{"compound": "O6 Ra2 Ru1 Y1", "space_group": "No. 225", "method": "r2SCAN", "distance to the next valence band of its spin [eV]": 0.22}
{"compound": "Ca2 O6 Rh1 Zn1", "space_group": "No. 12", "system": "5 GPa", "method": "PBEsol+DMFT", "computed band gap [eV]": 0.0}
{"compound": "Hg1 Mg2 Se4 Zn1", "space_group": "No. 121", "system": "aluminum replacing magnesium (Al_Mg), growth conditions giving the lowest defect formation energy", "method": "r²SCAN+rVV10 with HSE06 band edges", "formation energy with Fermi level in mid gap [eV]": -0.21}
{"compound": "Mg2 O4 V1", "space_group": "No. 141", "system": "j: 0.1, double counting: following, bands: pbesol, kelvin: 600", "method": "PBEsol+DMFT at 600 K with J = 0.1 eV", "magnetic ions' share of the states at the poorer edge of the gap by DMFT, taken as 0 if there is no gap or a wide band sets it [%]": 79}
{"compound": "Ba1 Pd1 Sb2", "space_group": "No. 63", "method": "r²SCAN+rVV10", "remark": "metallic, and in good metals electrons carry most of the heat", "electronic thermal conductivity by Wiedemann Franz at 300 K (r2SCAN) [W/(m K)]": 20, "bulk over shear modulus": 2.30, "longitudinal sound speed [km/s]": 3.72, "transverse sound speed [km/s]": 1.95, "mean sound speed [km/s]": 2.19, "Debye temperature [K]": 214, "minimum lattice thermal conductivity [W/(m K)]": 0.46}
{"compound": "Ir9 Ni1 Ti2", "space_group": "No. 123", "method": "r2SCAN", "colour CIELAB (L*)": 84, "colour CIELAB (a*)": -2, "colour CIELAB (b*)": -1, "colour CIELAB (C*)": 2}
{"compound": "As1 Ga6 N1 P4", "space_group": "No. 156", "method": "PET-OMAD-S (machine-learned potential)", "lowest optical phonon at the zone centre (negative if imaginary) [cm⁻¹]": 43.32}
{"compound": "YAG (Y3Al5O12)", "space_group": "Ia-3d", "method": "BLYP", "remark": "the highest polar mode's", "TO phonon at Γ [cm⁻¹]": 741}